DFT results

According to r2SCAN+rVV10, non-crystalline Te0.39As0.38Sb0.23 (remark: a learned potential made the glass) has a mass density of 5.58 g/cm³.